DFT results

Crystal	Symmetry	Method	Result
C5H8FNO2	P2_12_12_1	r2SCAN+rVV10	modulus of rigidity (G) 10.7 GPa; modulus of elasticity in tension 28.0 GPa; Poisson coefficient 0.30; density ρ 1.65 g/cm^3; bulk modulus 22.6 GPa; universal anisotropic index 1.9
Mg2As2O7	C2	r2SCAN	modulus of rigidity (G) 54 GPa; modulus of elasticity in tension 141 GPa
CuIn3Sr4	Pmm2	r2SCAN	modulus of rigidity (G) 14.7 GPa; modulus of elasticity in tension 37.2 GPa; Poisson coefficient 0.26; density ρ 4.57 g/cm^3; bulk modulus 25.3 GPa; universal anisotropic index 0.86
ordered SrMg0.25Zn0.75	P4/mmm	r2SCAN	modulus of rigidity (G) 16.4 GPa; modulus of elasticity in tension 40.5 GPa; Poisson coefficient 0.23; density ρ 3.81 g/cm^3; bulk modulus 25.0 GPa; universal anisotropic index 0.28